KFeHfS3 (P21/m) was studied in r²SCAN, where its Θ_CW equals -744 K.
Within r²SCAN+U+rVV10, VScTlCl6 (P-31c) is found to have a nearest-neighbour bond length d(Sc–Cl) of 2.49 angstrom, a nearest-neighbour bond length d(V–Cl) of 2.49 angstrom and a nearest-neighbour bond length d(Tl–Cl) of 3.15 angstrom.
Sr4Ni3C5 (C2/m) (no spin) was studied in r²SCAN, where its E_f equals -0.16 eV atom⁻¹.
K2Te (Fm-3m) was studied in r²SCAN+rVV10 and r²SCAN, where its wavenumber ν̃ of the most intense IR line equals 112 cm^-1, its IR intensity of the most intense mode equals 215 km/mol, its total IR intensity equals 215 km/mol and its maximum polar LO phonon wavenumber equals 144 cm^-1.